Computed values

compound  space group  method  volume [Å³ per atom]
Hf3Pd4Si4  Immm  PET-OMat-S (machine-learned potential)  16